Sb$_{3}$Sc$_{4}$Sn (Pm$\bar{3}$m, No. 221), spin-orbit: if heavy; the bands' velocities (r2SCAN, with PBEsol's spin-orbit correction); plasma energy ħω_p calculated with r2SCAN, including any SOC shift: 3.13 eV